According to r²SCAN+rVV10, thorium oxytelluride in P4/nmm has a conventional cell volume (6 atoms) of 130.3 Å³ and a volume per atom of 21.71 Å³.
At the PBEsol level, HfTaMn2 in P4/mmm shows a cell volume of 57.88 Å³ and a number of formula units Z of 1.
According to r2SCAN, Pt8NiFe2 in C2/m has a unit-cell volume (22 atoms) of 319.2 Å³ and a volume per atom of 14.51 Å³.
At the r2SCAN level, CdZnHg3SeTe4 in Cm shows a unit cell volume of 654.3 Å³ and a number of atoms in the cell of 20.